{"compound": "Ta0.6Al0.4O1.8N0.2/GaN", "method": "r2SCAN with hybrid band edges", "remark": "a learned potential made the glass; this method failed a lab check: barrier for electrons", "electron barrier [eV]": 1.33}